DFT results

Calculations on AlGa2N5Y2 in #160 with r2SCAN meta-GGA yield a hole effective mass (harmonic mean over directions) of 1.962 m_e. With mBJ, we obtain for Cd2MgS5Zn2 in #44 a hole effective mass (harmonic mean over directions) of 0.794 m_e.